* glassy 10TiO2–90TeO2 (mol%): r²SCAN+rVV10 (remark: a learned potential made the glass) electronic dielectric constant εel 4.62, ε_static 27.0
* Rb3MoF7 [Cm]: r²SCAN+U volume 18 Å^3/atom
* Ca2InRuO6 [C2/m]: r²SCAN (remark: without LO-TO splitting) highest Γ-point phonon frequency 755 cm⁻¹
* MnNi5Ge [P4/mmm]: r²SCAN unscreened free-electron (Drude) plasma energy 4.81 eV, lowest unscreened intraband plasma energy over electric-field directions 4.68 eV, ħω of the lowest plasmon 12.72 eV, −ε1/ε2 at 633 nm 0.09, solar absorptivity of the opaque material 37 %, T_vis of a 10 nm film 17 %
* CuSbTe2 [Pnma], temperature: 300, bands: hse06, carriers: holes, doping: 19: phonons at Γ and the response to a field (r²SCAN) static permittivity entered in the AMSET transport calculation 35.0, polar phonon effective energy ħω_eff 13 meV
* Mg2Pd3Au [P4/mmm]: r²SCAN ρ 9.78 g/cm³, energy above the convex hull of competing phases 56 meV per atom, D(EF) 0.30 per eV per atom
* Nb2NiSe4S2 [C2/m]: r²SCAN+rVV10 formation energy -0.8 eV per atom
* Sr2Ir3ZnGe4 [P-4m2]: r²SCAN unscreened plasma frequency 4.11 eV, √⟨v_F²⟩ 4.58 ×10⁵ m/s, ρ0λ product 14.1 ×10⁻¹⁶ Ω m², ħω_p,min 2.49 eV, maximum plasma frequency 4.71 eV, best-axis ρλ 10.8 ×10⁻¹⁶ Ω m²
* SrPd2Ga3 [Cmcm]: r²SCAN absolute value of the nuclear quadrupole coupling constant of palladium 67.1 MHz, maximum palladium nuclear quadrupole resonance (NQR) frequency 18.5 MHz
* PdAuIn2 [P4/mmm]: r²SCAN resistivity–mean free path product in the basal plane 11.35 10⁻¹⁶ Ω m², c-axis resistivity–mean free path product 12.81 10⁻¹⁶ Ω m²
* V2O(PO4) [I41/amd]: r²SCAN formation energy -2.5 eV per atom
* CsSrAsBr6 [P312]: r²SCAN+rVV10 shifted to the HSE06 gap refractive index n (λ → ∞) 1.91, ε∞ 3.65, refractive index n (λ = 589 nm) 2.00, long-wavelength Δn 0.007, Δn(589 nm) 0.011, Abbe value 13